When WC-type zirconium monosulfide is calculated with r2SCAN meta-GGA, the CIE L* is 75, the a* value is 2, the b* is 2 and the C*ab is 2.
We ran r2SCAN meta-GGA on GaAg2Sc [No. 216] and found that its N(EF) is 0.43 per eV per atom.
We ran r2SCAN meta-GGA on Ni10PtFe [No. 12] (-0.8% [010] uniaxial strain) and found that its lowest ω_opt(Γ) (< 0 if imaginary) is 111.5 cm^-1.
When CrTeSe4 [C2/m] is calculated with r2SCAN+rVV10 (remark: without LO-TO splitting), the highest Γ-point phonon frequency is 278 cm^-1.
When Ta4Li2O11 [No. 167] is calculated with r2SCAN meta-GGA, the hull distance is 31 meV/atom, the cohesive energy is 6.88 eV per atom, the ρ_calc is 7.43 g/cm³ and the formation energy with SOC is -2.977 eV per atom.
We ran r2SCAN meta-GGA on TaSrF7 [No. 11] and found that its ion-clamped dielectric constant is 2.39, its ionic permittivity is 5.87, its refractive index (RI) is 1.55, its double refraction is 0.027, its normal-incidence reflectance below the band gap is 0.046 and its electronic part of the polarisability (αel) is 8.91 Å³ per formula unit.
We ran r2SCAN meta-GGA on In3Ni2Sr3 [No. 63] and found that its Drude plasma energy ħΩ_p is 2.94 eV, its Fermi velocity vF (rms) is 4.16 ×10⁵ m/s, its interconnect figure of merit ρλ is 25.3 ×10⁻¹⁶ Ω m², its minimum plasma energy ħω_p is 1.40 eV, its highest plasma frequency ωp in any direction is 4.34 eV and its resistivity–mean free path product along the best axis is 11.7 ×10⁻¹⁶ Ω m².
We ran r2SCAN meta-GGA on Be4Cu3Rh(1 0 0) surface [No. 229] and found that its γ_surf is 2.18 J/m².
We ran r2SCAN+rVV10 on the (111) surface of K3TiMnFeAs4 [Aem2] and found that its γ_surf is 0.49 J/m².
We ran r2SCAN meta-GGA on Cd6S5Te [No. 146] (+1% axial strain along [1-100] at fixed cross-section) and found that its electron effective mass is 0.14 m₀.
When a dilute Mn solute in Rh6ScP4 [No. 174] is calculated with r2SCAN meta-GGA (remark: it replaces Rh), the solution enthalpy at the solid solubility limit is 0.02 eV, the solute-induced volume change is -0.4 Å³ per solute atom and the solute magnetic moment is 3.4 Bohr magnetons.
We ran HSE06 hybrid DFT on I-42d AgAlTe2(110) on P-4m2 InGaSb2(112) [zincblende (110)], fit 2 (remark: not checked against measurements) and found that its valence band offset Ev(AgAlTe2) − Ev(InGaSb2) is -0.86 eV and its conduction band offset Ec(AgAlTe2) − Ec(InGaSb2) is 0.98 eV.
We ran r2SCAN with spin–orbit coupling on electrons in LiInP2O7 (lithium indium pyrophosphate) [No. 4] and found that its absolute Seebeck coefficient S(T = 600 K) at doping level N = 1e+18 cm⁻³ is -506 μV/K, its absolute Seebeck coefficient S(T = 600 K) at doping level N = 1e+19 cm⁻³ is -310 μV/K and its absolute Seebeck coefficient S(T = 600 K) at doping level N = 1e+20 cm⁻³ is -134 μV/K.
In the lab, unstrained AgAlTe2 (chalcopyrite, I-42d) shows a band gap of 2.2 eV. When chalcopyrite silver aluminum ditelluride (+0.8% [110] uniaxial strain) is calculated with HSE06 hybrid DFT, the calculated band gap is 2.04 eV.
We ran r2SCAN meta-GGA on Pt5IrFe6 [No. 71] and found that its Bader volume averaged over Fe sites is 9.8 Å^3, its Bader volume averaged over Ir sites is 17.6 Å^3 and its Bader volume averaged over Pt sites is 17.9 Å^3.
When Zn8Ag3Ca3 [No. 71] is calculated with r2SCAN meta-GGA, the energy width ΔE of the hyperbolic window is 0.00 eV and the average interband dielectric loss factor ε″ over the 800–2500 nm band is 49.